Simulation summary

formula  symmetry  case  functional  remark  result
rhombohedral aluminum carbide  -  -  r2SCAN + SOC  -  intrinsic Seebeck coefficient along the a axis at 900 K -660 uV/K; S_c (undoped, 900 K) -555 uV/K
orthorhombic Fe5PtPdNi  Amm2  -  PBEsol  -  net magnetic moment μ 1.82 μB per atom
crystalline Cu3Ru/a-Al2O3, interfacial oxygen 4.5 nm⁻²  -  -  r2SCAN with HSE06 band edges  a learned potential made the glass; doubtful  hole barrier height 2.541 eV
tetragonal Rb2MgSiSe4  I-42m  in the Rb2MgSiS4 lattice  HSE06  -  theoretical electronic band gap 3.86 eV
orthorhombic ordered BaTe0.2Se0.8  Immm  -  r2SCAN+rVV10  -  elastic constant C11 67.2 GPa; elastic constant C12 12.2 GPa; elastic constant C13 36.6 GPa; elastic constant C22 90.2 GPa; elastic constant C23 12.1 GPa; elastic constant C33 67.1 GPa
triclinic RbOsH2Br8  P-1  -  HSE06  -  theoretical electronic band gap 1.61 eV
triclinic C30H48O2  P-1  -  r2SCAN+rVV10  -  electron m* at 2° relative to the a axis 5.5 m0; electron effective mass at 18° from the c axis 28 m0
monoclinic Tl2In3I5  C2/m  -  r2SCAN+rVV10 shifted to the HSE06 gap  -  theoretical absorption onset relative to the band gap 0.07 eV; direct optical absorption onset E_onset at 10 μm⁻¹ 2.78 eV; direct optical absorption coefficient α at λ = 589 nm 2.1 per μm; theoretical maximum power conversion efficiency of a 0.5 μm thick solar cell from direct absorption 22.8 %
monoclinic MgGeSe3  Pm  -  r2SCAN+rVV10  -  formation energy per atom -0.72 eV/atom
cubic Ra2PtAmO6  Fm-3m  -  r2SCAN  -  cohesive energy (E_coh) 5.14 eV/atom; density 10.71 g/cm^3
orthorhombic Ti3Mn2Si3  Cmcm  -  r2SCAN  -  theoretical electronic band gap 0.00 eV
tetragonal Ba2PtZn3Ge4  P-4m2  -  r2SCAN  -  free-carrier plasma energy without interband screening 4.43 eV; minimum unscreened plasma energy over polarizations 2.68 eV; lowest plasmon excitation energy 12.35 eV; opaque-surface solar absorptance α_sol 39 %; visible transmittance T_vis at a film thickness of 10 nm 27 %; hyperbolic bandwidth 0.00 eV